DFT results

Compound & Space group & Functional & Volume of the conventional unit cell (14 atoms) [Å³] & Volume per atom [Å³] \\
\hline
ScSr$_2$O$_3$Cl & I4mm & r2SCAN & 252.6 & 18.04 \\